Simulation summary

According to r²SCAN with HSE06 band edges, P replacing S in Sc2S3 (scandium sesquisulfide) (space group P-1, no. 2) (Wyck. 2i, x/a = 0.01, y/b = 0.71, z/c = 0.88) has a 0–0 transition energy for electron capture starting from charge state 0 of 1.57 eV, a structural relaxation energy after a defect of charge 0 captures an electron of 0.46 eV, an avg. phonon energy (e⁻ capture at q = 0) of 36 meV, a Huang–Rhys factor (lower bound) for electron capture in the 0 charge state of 12.7, a classical CC-diagram barrier to nonradiative electron trapping by a defect of charge 0 of 0.66 eV and a free-to-bound emission peak (radiative electron capture, initial q = 0) of 1.11 eV. According to r²SCAN with HSE06 band edges, an O self-interstitial in K4SnO4 (potassium orthostannate) (space group P-1, no. 2) has a zero-phonon energy for hole capture at a centre of charge -1 of 2.29 eV and a structural relaxation energy after a defect of charge -1 captures a hole of 1.82 eV. At the r²SCAN+rVV10 with HSE06 band edges level, a S monovacancy in rhombohedral tungsten disulphide (3a (0, 0, 0.42)) shows a zero-phonon energy for hole capture at a centre of charge -1 of 1.06 eV, a structural relaxation energy after a defect of charge -1 captures a hole of 0.10 eV, an avg. phonon energy (h⁺ capture at q = -1) of 21 meV, a lower bound on the electron–phonon coupling strength (Huang–Rhys S) for hole capture at defect charge -1 of 4.5, a classical barrier for nonradiative hole capture in charge state -1 of 2.45 eV and a photoluminescence peak energy for radiative recombination of a valence-band hole with the defect in charge state -1 of 0.96 eV. At the r²SCAN with HSE06 band edges level, a Hg antisite on the S site in Mg4HgS5 (space group R3m, no. 160) (3a (0, 0, 0.95)) (remark: further charges may be stable) shows a 0–0 transition energy for electron capture starting from charge state +1 of 1.37 eV, a structural relaxation energy after a defect of charge +1 captures an electron of 0.58 eV, an avg. phonon energy (e⁻ capture at q = +1) of 23 meV, a classical CC-diagram barrier to nonradiative electron trapping by a defect of charge +1 of 0.27 eV, a free-to-bound emission peak (radiative electron capture, initial q = +1) of 0.79 eV and an emission bandwidth at 300 K for electron capture by a center of charge +1 of 0.42 eV.